Simulation summary

LiCaAlF6 (space group P-31c) by r²SCAN => orientationally averaged coefficient of linear thermal expansion α_L at 300 K from fully quasiharmonic r²SCAN calculations 13.1 10⁻⁶/K, degree of cancellation of the positive thermal expansivity contribution by negative-γ phonon modes at T = 300 K (r2SCAN meta-GGA) 4 %; vs expt.: linear thermal expansion coefficient = 3.6 10⁻⁶/K (trigonal, single crystal, along c)
Mg2SiO4 (space group R-3) by r²SCAN => orientationally averaged coefficient of linear thermal expansion α_L at 300 K from fully quasiharmonic r²SCAN calculations 1.1 10⁻⁶/K, degree of cancellation of the positive thermal expansivity contribution by negative-γ phonon modes at T = 300 K (r2SCAN meta-GGA) 70 %, r2SCAN thermoelastic relaxation strength Δ at 300 K 0.16 parts per thousand; vs expt.: Mg2SiO4 (forsterite, Pnma): linear thermal expansion coefficient = 10 10⁻⁶/K (typical commercial ceramic)
cubic CaTh₃N₄ (space group Pm3̄m) by r2SCAN+rVV10 => orientationally averaged coefficient of linear thermal expansion α_L at 300 K from fully quasiharmonic r²SCAN calculations 6.8 10⁻⁶/K, degree of cancellation of the positive thermal expansivity contribution by negative-γ phonon modes at T = 300 K (r2SCAN meta-GGA) 1 %
rhombohedral BaGe₇P₁₂ (space group R3̄) by r2SCAN+rVV10 => orientationally averaged coefficient of linear thermal expansion α_L at 300 K from fully quasiharmonic r²SCAN calculations 8.6 10⁻⁶/K, degree of cancellation of the positive thermal expansivity contribution by negative-γ phonon modes at T = 300 K (r2SCAN meta-GGA) 0.00 %, maximum directional CTE α_max (r2SCAN, 300 K) 8.6 10⁻⁶/K, lowest linear thermal expansion coefficient in any direction at 300 K (r2SCAN) 7.8 10⁻⁶/K, linear CTE along the least expanding axis at 300 K calculated with r2SCAN including van der Waals interactions 7.8 10⁻⁶/K
Co2VSb (space group Fm-3m) by r²SCAN => orientationally averaged coefficient of linear thermal expansion α_L at 300 K from fully quasiharmonic r²SCAN calculations 10.9 10⁻⁶/K, degree of cancellation of the positive thermal expansivity contribution by negative-γ phonon modes at T = 300 K (r2SCAN meta-GGA) 0.00 %, r2SCAN estimate of the isochoric thermal pressure slope dP_th/dT at high T 5.99 MPa/K